r²SCAN+rVV10 shifted to the HSE06 gap gives ordered Hg₀.₂₅Cd₀.₇₅S (Pmn2₁, no. 31) a refractive index n along [100] at λ = 589 nm of 2.62, a refractive index n along [010] at λ = 589 nm of 2.62 and an index of refraction along c at a wavelength of 589 nm of 2.66.
r²SCAN shifted to the HSE06 gap predicts that Ca3 Cu1 Ir1 O6 (C2/c, no. 15) has a refractive index n along [010] at λ = 589 nm of 1.96, a n(589 nm) at 45° from c of 2.25 and a real part of the refractive index at 589 nm with the electric field 45° off the a axis of 3.06.
r²SCAN+rVV10 shifted to the HSE06 gap predicts that Ge3As2Se6 (R-3m) has a real part of the refractive index at 589 nm with the electric field perpendicular to c of 5.11 and an index of refraction along c at a wavelength of 589 nm of 6.54.
r²SCAN+rVV10 shifted to the HSE06 gap gives Ac3 Np1 Rb3 Se8 (R-3m, no. 166) a real part of the refractive index at 589 nm with the electric field perpendicular to c of 2.27 and an index of refraction along c at a wavelength of 589 nm of 2.09.
r²SCAN shifted to the HSE06 gap gives Mo1 Na1 O6 P1 (P2₁/c, no. 14) a refractive index n along [100] at λ = 589 nm of 1.86, a refractive index n along [010] at λ = 589 nm of 1.93 and a n(589 nm, E ⊥ ab) of 1.96.
r²SCAN shifted to the HSE06 gap with spin–orbit coupling predicts that Ca1 La1 Np1 O6 (P-31c, no. 163) has a real part of the refractive index at 589 nm with the electric field perpendicular to c of 2.16 and an index of refraction along c at a wavelength of 589 nm of 2.07.
r²SCAN+U shifted to the HSE06 gap predicts that Rb3Ni2PaO6 (C2/m) has a n(589 nm, E ⊥ ab) of 1.89, a refractive index n along [010] at λ = 589 nm of 1.97 and a refractive index n along [100] at λ = 589 nm of 1.97.
r²SCAN shifted to the HSE06 gap predicts that Ga1 Ge1 Li3 O5 (Pna2₁, no. 33) has a refractive index n along [100] at λ = 589 nm of 1.71, a refractive index n along [010] at λ = 589 nm of 1.70 and an index of refraction along c at a wavelength of 589 nm of 1.71.